* cubic LiAuSb (space group F-43m): r2SCAN unit cell volume 259.8 Å³, number of atoms in the cell 12
* SnGe2CO8 (space group Cmm2): PET-MAD-S 1.6 (machine-learned potential) (remark: doubtful: it relaxed to a cell whose proportions differ from the given one's by over 8%) unit cell volume 242.7 Å³, number of formula units Z 2
* monoclinic Fe8Al2Si (space group C2/m): PBEsol unit cell volume (Z = 2) 240.2 Å³, volume per atom 10.92 Å³
* rhombohedral CoSi9 (space group R-3m): r2SCAN unit cell volume (hexagonal axes) 1098 Å³, number of atoms in the cell 60
* monoclinic La2ZrO5 (space group P2_1/m): PBE unit cell volume 266.1 Å³, number of formula units Z 2
* trigonal Na3LaAs2 (space group P-3m1): r2SCAN+D3(BJ) unit cell volume (Z = 1) 140.6 Å³
* tetragonal YPt2PbP (space group P4/nmm): PBEsol unit cell volume 198.9 Å³, number of atoms in the cell 10
* cubic Hf3TaN (space group Pm-3m): PET-OMat-S (machine-learned potential) unit cell volume (5 atoms) 87.95 Å³